ScSbTe3 (space group R3m, rhombohedral), temperature: 300; Boltzmann equation in the hybrid HSE06+D3; mean relative phonon linewidth at 300 K (BTE, HSE06) 1.21 %; relative coherence contribution to the lattice thermal conductivity at 300 K (BTE, HSE06) 1.73 %